compound	symmetry	functional	theoretical lowest direct bandgap [eV]
CEu2O5	Cmcm	DFT (r2SCAN)	0.31